Calculated properties

[r2SCAN] Ru2 Ta3 W1 (P4/mmm, No. 123): field gradient Vzz (W) = 19.8 ×10²¹ V/m², field gradient's asymmetry (W) = 0.00, field gradient Vzz (Ru) = -5.07 ×10²¹ V/m², field gradient's asymmetry (Ru) = 0.00, quadrupole coupling size (Ru) = 56.4 MHz, highest NQR line (Ru) = 16.9 MHz
[r²SCAN+rVV10] C6H12Cl2HgN4O3 (P-1, No. 2): electrons per atom (filled shells, Hg 5d) = 9.9, band centre from the valence band top (filled shells, Hg 5d) = -5.32 eV, electrons per atom (filled shells, C 2p) = 2.4, band centre from the valence band top (filled shells, C 2p) = -5.81 eV, electrons per atom (filled shells, O 2p) = 4.7, band centre from the valence band top (filled shells, O 2p) = -3.21 eV
[r2SCAN] Ag1 As1 Sr1 (P6_3/mmc, No. 194): net moment = 0.00 μB/atom
[r²SCAN0] AgGaTe2 (I-42d): theoretical least direct gap = 2.14 eV; vs observed: band gap = 1.32 eV (chalcopyrite, 298 K, direct)
[HSE06 with spin–orbit coupling] As1 Cd1 Na1 (Pnma, No. 62), holes in the valence band: Seebeck coefficient at 900 K (doping 1e+18 per cm³) = -101 μV/K, Seebeck coefficient at 900 K (doping 1e+19 per cm³) = 69 μV/K, Seebeck coefficient at 900 K (doping 1e+20 per cm³) = 245 μV/K, Seebeck coefficient at 900 K (doping 1e+21 per cm³) = 108 μV/K
[r2SCAN] Ti2MnFeIr2Ga2 (P-4m2): sizes of spin moments (with spin-orbit coupling, Mn) = 3.64 μB, net spin moment (with spin-orbit coupling) = 3.13 μB per formula unit
[r2SCAN] Be1 Ru2 V1 (P4/mmm, No. 123), 99Ru Mössbauer spectroscopy: isomer shift against Ru metal (Ru) = -0.06 mm/s, quadrupole coupling (Ru) = -0.40 mm/s, field gradient Vzz (Ru) = -5.17 ×10²¹ V/m², field gradient's asymmetry (Ru) = 0.00
[PET-OMat-S (machine-learned potential)] In3 Mg2 (R-3m, No. 166): bulk modulus = 37 GPa